Simulation summary

r2SCAN run on BaNiC2 (#38) finished: heat capacity at 50 K and constant volume = 19.6 J/(mol K), heat capacity at 100 K and constant volume = 41.2 J/(mol K), heat capacity at 200 K and constant volume = 66.4 J/(mol K), heat capacity at 298 K and constant volume = 78.0 J/(mol K), heat capacity at 600 K and constant volume = 90.8 J/(mol K), heat capacity at 1000 K and constant volume = 95.6 J/(mol K)
r2SCAN run on thorium nitride chloride (ThNCl) (#129) finished: heat capacity at 50 K and constant volume = 18.3 J/(mol K), heat capacity at 100 K and constant volume = 38.1 J/(mol K), heat capacity at 200 K and constant volume = 56.1 J/(mol K), heat capacity at 298 K and constant volume = 63.9 J/(mol K), heat capacity at 600 K and constant volume = 71.7 J/(mol K), heat capacity at 1000 K and constant volume = 73.5 J/(mol K)
r2SCAN+rVV10 run on Tl4SiS4 (Cc) finished: heat capacity at 50 K and constant volume = 112.5 J/(mol K), heat capacity at 100 K and constant volume = 156.6 J/(mol K), heat capacity at 200 K and constant volume = 193.5 J/(mol K), heat capacity at 298 K and constant volume = 207.9 J/(mol K), heat capacity at 600 K and constant volume = 219.6 J/(mol K), heat capacity at 1000 K and constant volume = 222.3 J/(mol K)
r2SCAN run on Ba(O2)2 (P21/c) finished: heat capacity at 50 K and constant volume = 37.5 J/(mol K), heat capacity at 100 K and constant volume = 73.5 J/(mol K), heat capacity at 200 K and constant volume = 97.0 J/(mol K), heat capacity at 298 K and constant volume = 104.5 J/(mol K), heat capacity at 600 K and constant volume = 115.5 J/(mol K), heat capacity at 1000 K and constant volume = 120.5 J/(mol K)
r2SCAN run on Ba3CaIr2O9 (P-3m1) finished: heat capacity at 50 K and constant volume = 70 J/(mol K), heat capacity at 100 K and constant volume = 156 J/(mol K), heat capacity at 200 K and constant volume = 258 J/(mol K), heat capacity at 298 K and constant volume = 308 J/(mol K), heat capacity at 600 K and constant volume = 354 J/(mol K), heat capacity at 1000 K and constant volume = 366 J/(mol K)
r2SCAN+rVV10 run on LaZnSbS (#166) finished: heat capacity at 50 K and constant volume = 40.4 J/(mol K), heat capacity at 100 K and constant volume = 71.2 J/(mol K), heat capacity at 200 K and constant volume = 90.4 J/(mol K), heat capacity at 298 K and constant volume = 95.2 J/(mol K), heat capacity at 600 K and constant volume = 98.4 J/(mol K), heat capacity at 1000 K and constant volume = 99.2 J/(mol K)
r2SCAN run on W2Co21B6 (#225) finished: heat capacity at 50 K and constant volume = 75 J/(mol K), heat capacity at 100 K and constant volume = 278 J/(mol K), heat capacity at 200 K and constant volume = 510 J/(mol K), heat capacity at 298 K and constant volume = 603 J/(mol K), heat capacity at 600 K and constant volume = 690 J/(mol K), heat capacity at 1000 K and constant volume = 710 J/(mol K)
r2SCAN run on zinc blende Ge0.5Si0.5 (#216) finished: heat capacity at 50 K and constant volume = 4.3 J/(mol K), heat capacity at 100 K and constant volume = 10.4 J/(mol K), heat capacity at 200 K and constant volume = 18.2 J/(mol K), heat capacity at 298 K and constant volume = 21.4 J/(mol K), heat capacity at 600 K and constant volume = 24.0 J/(mol K), heat capacity at 1000 K and constant volume = 24.6 J/(mol K)
r2SCAN+rVV10 run on BaAg2SnSe2S2 (#5) finished: heat capacity at 50 K and constant volume = 92.8 J/(mol K), heat capacity at 100 K and constant volume = 144.8 J/(mol K), heat capacity at 200 K and constant volume = 180.0 J/(mol K), heat capacity at 298 K and constant volume = 189.6 J/(mol K), heat capacity at 600 K and constant volume = 196.8 J/(mol K), heat capacity at 1000 K and constant volume = 198.4 J/(mol K)
r2SCAN run on CsAlF4·2H2O (#15) finished: heat capacity at 50 K and constant volume = 44 J/(mol K), heat capacity at 100 K and constant volume = 85 J/(mol K), heat capacity at 200 K and constant volume = 145 J/(mol K), heat capacity at 298 K and constant volume = 181 J/(mol K), heat capacity at 600 K and constant volume = 232 J/(mol K), heat capacity at 1000 K and constant volume = 257 J/(mol K)
r2SCAN run on MgInAlO4 (P4122) finished: heat capacity at 50 K and constant volume = 10.5 J/(mol K), heat capacity at 100 K and constant volume = 37.8 J/(mol K), heat capacity at 200 K and constant volume = 92.4 J/(mol K), heat capacity at 298 K and constant volume = 125.3 J/(mol K), heat capacity at 600 K and constant volume = 159.6 J/(mol K), heat capacity at 1000 K and constant volume = 168.7 J/(mol K)
r2SCAN+rVV10 run on SnSb2Te4 (#166) finished: heat capacity at 50 K and constant volume = 109.2 J/(mol K), heat capacity at 100 K and constant volume = 152.6 J/(mol K), heat capacity at 200 K and constant volume = 168.7 J/(mol K), heat capacity at 298 K and constant volume = 172.2 J/(mol K), heat capacity at 600 K and constant volume = 173.6 J/(mol K), heat capacity at 1000 K and constant volume = 174.3 J/(mol K)
r2SCAN run on ordered Mg0.75Cd0.125Zn0.125O (#123) finished: heat capacity at 50 K and constant volume = 2.8 J/(mol K), heat capacity at 100 K and constant volume = 13.0 J/(mol K), heat capacity at 200 K and constant volume = 30.8 J/(mol K), heat capacity at 298 K and constant volume = 39.2 J/(mol K), heat capacity at 600 K and constant volume = 46.8 J/(mol K), heat capacity at 1000 K and constant volume = 48.8 J/(mol K)
r2SCAN+U run on Mn2FeF6 (#136) finished: heat capacity at 50 K and constant volume = 38.7 J/(mol K), heat capacity at 100 K and constant volume = 101.7 J/(mol K), heat capacity at 200 K and constant volume = 171.0 J/(mol K), heat capacity at 298 K and constant volume = 196.2 J/(mol K), heat capacity at 600 K and constant volume = 216.9 J/(mol K), heat capacity at 1000 K and constant volume = 221.4 J/(mol K)
r2SCAN run on monoclinic gadolinium tungstate (Gd2W3O12) finished: heat capacity at 50 K and constant volume = 70 J/(mol K), heat capacity at 100 K and constant volume = 153 J/(mol K), heat capacity at 200 K and constant volume = 257 J/(mol K), heat capacity at 298 K and constant volume = 314 J/(mol K), heat capacity at 600 K and constant volume = 386 J/(mol K), heat capacity at 1000 K and constant volume = 410 J/(mol K)
r2SCAN run on KH3PO3F (P21/c) finished: heat capacity at 50 K and constant volume = 40.5 J/(mol K), heat capacity at 100 K and constant volume = 72.0 J/(mol K), heat capacity at 200 K and constant volume = 101.7 J/(mol K), heat capacity at 298 K and constant volume = 122.4 J/(mol K), heat capacity at 600 K and constant volume = 167.4 J/(mol K), heat capacity at 1000 K and constant volume = 194.4 J/(mol K)
r2SCAN+U run on 4H-Ba0.5Sr0.5MnO3 finished: heat capacity at 50 K and constant volume = 16.5 J/(mol K), heat capacity at 100 K and constant volume = 41.5 J/(mol K), heat capacity at 200 K and constant volume = 78.0 J/(mol K), heat capacity at 298 K and constant volume = 97.0 J/(mol K), heat capacity at 600 K and constant volume = 116.5 J/(mol K), heat capacity at 1000 K and constant volume = 121.5 J/(mol K)
r2SCAN+rVV10 run on silicon diselenide (SiSe2) (#14) finished: heat capacity at 50 K and constant volume = 24.6 J/(mol K), heat capacity at 100 K and constant volume = 41.1 J/(mol K), heat capacity at 200 K and constant volume = 58.8 J/(mol K), heat capacity at 298 K and constant volume = 66.0 J/(mol K), heat capacity at 600 K and constant volume = 72.3 J/(mol K), heat capacity at 1000 K and constant volume = 73.8 J/(mol K)
r2SCAN run on Fe6AlGe (#123) finished: heat capacity at 50 K and constant volume = 27.2 J/(mol K), heat capacity at 100 K and constant volume = 96.8 J/(mol K), heat capacity at 200 K and constant volume = 160.8 J/(mol K), heat capacity at 298 K and constant volume = 180.8 J/(mol K), heat capacity at 600 K and constant volume = 194.4 J/(mol K), heat capacity at 1000 K and constant volume = 197.6 J/(mol K)
r2SCAN run on Li2Ag3PuO6 (#12) finished: heat capacity at 50 K and constant volume = 61 J/(mol K), heat capacity at 100 K and constant volume = 120 J/(mol K), heat capacity at 200 K and constant volume = 204 J/(mol K), heat capacity at 298 K and constant volume = 245 J/(mol K), heat capacity at 600 K and constant volume = 283 J/(mol K), heat capacity at 1000 K and constant volume = 293 J/(mol K)
r2SCAN run on ordered Hf0.25Zr0.75C (#221) finished: heat capacity at 50 K and constant volume = 4.0 J/(mol K), heat capacity at 100 K and constant volume = 14.0 J/(mol K), heat capacity at 200 K and constant volume = 29.2 J/(mol K), heat capacity at 298 K and constant volume = 37.6 J/(mol K), heat capacity at 600 K and constant volume = 46.2 J/(mol K), heat capacity at 1000 K and constant volume = 48.4 J/(mol K)
r2SCAN+U run on MnB2O4 (#15) finished: heat capacity at 50 K and constant volume = 9.1 J/(mol K), heat capacity at 100 K and constant volume = 29.4 J/(mol K), heat capacity at 200 K and constant volume = 66.5 J/(mol K), heat capacity at 298 K and constant volume = 96.6 J/(mol K), heat capacity at 600 K and constant volume = 143.5 J/(mol K), heat capacity at 1000 K and constant volume = 161.7 J/(mol K)
r2SCAN run on CaMgIn2 (#225) finished: heat capacity at 50 K and constant volume = 45.2 J/(mol K), heat capacity at 100 K and constant volume = 76.0 J/(mol K), heat capacity at 200 K and constant volume = 92.4 J/(mol K), heat capacity at 298 K and constant volume = 96.4 J/(mol K), heat capacity at 600 K and constant volume = 98.8 J/(mol K), heat capacity at 1000 K and constant volume = 99.6 J/(mol K)
r2SCAN run on Mg2GaVO6 (R3) finished: heat capacity at 50 K and constant volume = 17 J/(mol K), heat capacity at 100 K and constant volume = 59 J/(mol K), heat capacity at 200 K and constant volume = 137 J/(mol K), heat capacity at 298 K and constant volume = 181 J/(mol K), heat capacity at 600 K and constant volume = 228 J/(mol K), heat capacity at 1000 K and constant volume = 241 J/(mol K)